Within r²SCAN, La2Rh2Sn in C2/c is found to have a hull distance of 6 meV/atom, an E_coh per atom of 5.28 eV per atom, a DOS at the Fermi level of 0.68 per eV per atom, a γ_bare of 8.05 mJ/(mol K²), a calculated density of 8.51 g/cc and a ΔEf with SOC of -0.880 eV per atom.
Within PBEsol+DMFT, IrPtCo6Si4 in Pm is found to have a Sommerfeld coefficient of 50.00 mJ/(mol K²).
La2C in R-3m was studied in r2SCAN+rVV10, where its hull distance equals 0.0 meV/atom, its E_coh per atom equals 5.61 eV per atom, its DOS at the Fermi level equals 0.60 per eV per atom, its γ_bare equals 4.23 mJ/(mol K²) and its calculated density equals 5.80 g/cc.
Within r2SCAN+rVV10, Tl2TeI6 in P21/c is found to have a Cv(50 K) of 164.7 J/(mol K), a Cv(100 K) of 204.3 J/(mol K), a Cv(200 K) of 218.7 J/(mol K), a Cv(298 K) of 222.3 J/(mol K), a Cv(600 K) of 224.1 J/(mol K) and a Cv(1000 K) of 224.1 J/(mol K).